{"compound": "tetragonal Sn2CdMgP4", "space_group": "I-4", "method": "PBEsol, with HSE06's band energies", "acoustic phonons' share of the holes' resistance, to the nearest 5% [%]": 15, "momentum relaxation time of holes [fs]": 54, "hole mobility along c, where the crystal is tetragonal, trigonal or hexagonal [cm²/(V s)]": 190, "hole mobility from full matrix elements, along the best axis [cm²/(V s)]": 190, "size of the Seebeck coefficient with 10¹⁸ holes per cm³, by that model [μV/K]": 430, "holes' density-of-states mass on HSE06's bands [mₑ]": 0.67}